{"compound": "B2 nickel monoaluminide", "space_group": "Pm-3m, No. 221", "system": "+2% uniaxial strain along [110]", "method": "DFT-LDA", "lowest optical phonon at the zone centre (negative if imaginary) [cm⁻¹]": 288.4}
{"compound": "TiIrPdAl", "space_group": "F-43m, No. 216", "method": "r²SCAN", "nearest neighbours (Pd–Al) [Å]": 2.67, "nearest neighbours (Ti–Ir) [Å]": 2.67}